DFT results

Crystal; Symmetry; Theory; Result
rhombohedral RbBO2; R-3c, #167; rev-vdW-DF2; "conventional cell volume (hexagonal axes) 1151 Å³; number of formula units Z 18"
rhombohedral Mn2Ba3O8; R-3m, #166; r²SCAN+U; conventional cell volume (hexagonal axes, 39 atoms) 607.2 Å³